Formula & Space group & Theory & Result \\
\hline
orthorhombic TiPdPt & Pnma & DFT (r2SCAN) & ρλ product along the least favorable axis 32.1 ×10⁻¹⁶ Ω m² \\
tetragonal Y$_2$ScPd$_2$ & P4/mbm & DFT (r2SCAN) & ρλ product along the least favorable axis 36.5 ×10⁻¹⁶ Ω m² \\
monoclinic ZrTi$_2$Fe$_4$As$_4$ & Pm & DFT (r2SCAN) & ρλ product along the least favorable axis 84.6 ×10⁻¹⁶ Ω m² \\
orthorhombic Mg$_6$RhIr & Pmm2 & DFT (r2SCAN) & ρλ product along the least favorable axis 18.3 ×10⁻¹⁶ Ω m² \\
monoclinic FeNi & C2/m & DFT (r2SCAN) & ρλ product along the least favorable axis 11.5 ×10⁻¹⁶ Ω m²; spin polarization P of the electric current 63 % \\
Ni4Pt & I4/m & DFT (r2SCAN) & ρλ product along the least favorable axis 6.67 ×10⁻¹⁶ Ω m²; spin polarization P of the electric current 28 % \\
Ag7Zn3Ga2 & Fmmm & DFT (r2SCAN) & ρλ product along the least favorable axis 11.6 ×10⁻¹⁶ Ω m² \\
trigonal LaScPd$_2$Sn$_2$ & P$\bar{3}$m1 & DFT (r2SCAN) & ρλ product along the least favorable axis 22.0 ×10⁻¹⁶ Ω m² \\
orthorhombic PtAg$_6$Au$_5$ & Immm & DFT (r2SCAN) & ρλ product along the least favorable axis 13.2 ×10⁻¹⁶ Ω m² \\
triclinic Cr$_4$Rh$_7$Pt & P$\bar{1}$ & DFT (r2SCAN) & ρλ product along the least favorable axis 22.8 ×10⁻¹⁶ Ω m² \\
Y4GeTe2S & P2/m & r²SCAN+rVV10 & ρλ product along the least favorable axis 47.6 ×10⁻¹⁶ Ω m² \\
Y4P2Te & R-3m & r²SCAN+rVV10 & ρλ product along the least favorable axis 120 ×10⁻¹⁶ Ω m² \\